Computed values

* ZrCr3Ge2 in P6_3/mmc: r2SCAN unscreened free-electron (Drude) plasma energy 1.79 eV, lowest unscreened intraband plasma energy over electric-field directions 1.74 eV, lowest plasmon energy ħω_pl 17.67 eV, total solar absorptance of an opaque surface 46 %, visible light transmittance of a 10 nm film 21 %, hyperbolic bandwidth 0.00 eV
* Mg4In7Sn in P-1: r2SCAN unscreened free-electron (Drude) plasma energy 6.67 eV, lowest unscreened intraband plasma energy over electric-field directions 6.50 eV, lowest plasmon energy ħω_pl 11.53 eV, −ε1/ε2 at 633 nm 2.0, total solar absorptance of an opaque surface 12 %, visible light transmittance of a 10 nm film 13 %
* La2IrIn in Cmcm: r2SCAN unscreened free-electron (Drude) plasma energy 3.30 eV, lowest unscreened intraband plasma energy over electric-field directions 2.08 eV, lowest plasmon energy ħω_pl 12.00 eV, −ε1/ε2 at 633 nm 0.06, total solar absorptance of an opaque surface 46 %, visible light transmittance of a 10 nm film 38 %
* YSc2 in Cmcm: r2SCAN unscreened free-electron (Drude) plasma energy 2.83 eV, lowest unscreened intraband plasma energy over electric-field directions 2.26 eV, lowest plasmon energy ħω_pl 7.55 eV, −ε1/ε2 at 633 nm 0.04, total solar absorptance of an opaque surface 45 %, visible light transmittance of a 10 nm film 25 %
* Zn2In2Ga3 in C2/m: r2SCAN unscreened free-electron (Drude) plasma energy 8.89 eV, lowest unscreened intraband plasma energy over electric-field directions 7.63 eV, lowest plasmon energy ħω_pl 12.42 eV, −ε1/ε2 at 633 nm 1.8, total solar absorptance of an opaque surface 12 %, visible light transmittance of a 10 nm film 10 %
* Mg4Pt5Sn6 in R3m: r2SCAN unscreened free-electron (Drude) plasma energy 5.78 eV, lowest unscreened intraband plasma energy over electric-field directions 5.03 eV, lowest plasmon energy ħω_pl 14.64 eV, −ε1/ε2 at 633 nm 1.4, total solar absorptance of an opaque surface 29 %, visible light transmittance of a 10 nm film 50 %
* YSc2Au4Zn in R-3m: r2SCAN unscreened free-electron (Drude) plasma energy 3.50 eV, lowest unscreened intraband plasma energy over electric-field directions 3.31 eV, lowest plasmon energy ħω_pl 11.94 eV, −ε1/ε2 at 633 nm 0.90, total solar absorptance of an opaque surface 36 %, visible light transmittance of a 10 nm film 40 %
* Nd4MgIr in F-43m: r2SCAN unscreened free-electron (Drude) plasma energy 1.68 eV, lowest plasmon energy ħω_pl 11.91 eV, −ε1/ε2 at 633 nm 0.14, total solar absorptance of an opaque surface 39 %, visible light transmittance of a 10 nm film 22 %, average imaginary part of the interband relative permittivity (800–2500 nm) 50